| crystal | system | method | relative mass increase Δm/m0 for the first Pt uptake step [%] |
|---|---|---|---|
| cinnabar mercury(II) telluride | species: Pt, start: crystal | r²SCAN+D4 | 49.5 |